{"formula": "Ca4SiP", "sg": "I41/amd", "xc": "r2SCAN", "T_vis of a 10 nm film [%]": 58, "width of the hyperbolic region [eV]": 0.00, "average interband contribution to Im(ε) in the 800–2500 nm range": 0.53}